| crystal | space group | theory | result |
|---|---|---|---|
| hexagonal V$_4$AlC$_2$P | P$\bar{6}$m2, hexagonal | optB88-vdW | cell volume V (8 atoms) 92.92 Å³; volume per atom 11.62 Å³ |
| MoCu3 | Pmm2 | DFT (r2SCAN) | cell volume V 50.80 Å³; number of atoms in the cell 4 |
| rhombohedral GeSi$_4$C$_5$ | R3m, rhombohedral | rev-vdW-DF2 | cell volume V (hexagonal axes, 30 atoms) 353.4 Å³ |
| double perovskite Ba$_2$MgMoO$_6$ | - | DFT (r2SCAN) | cell volume V 530.5 Å³; number of formula units Z 4 |
| rhombohedral Ba$_3$Pb$_5$S$_8$ | R$\bar{3}$m, rhombohedral | DFT (r2SCAN) | cell volume V (hexagonal axes, 48 atoms) 1394 Å³ |
| tetragonal Ni$_{12}$In$_2$AlGa | I4/mmm, tetragonal | SevenNet-l3i5 (machine-learned potential) | cell volume V 389.7 Å³; number of atoms in the cell 32; volume per atom 12.18 Å³ |
| tetragonal Sr$_2$RuPbO$_6$ | P4/mmm, tetragonal | DFT (PBE) | cell volume V 145.3 Å³; number of formula units Z 1; volume per atom 14.53 Å³ |
| KMoCl4 | C2 | rev-vdW-DF2 | cell volume V (24 atoms) 607.9 Å³ |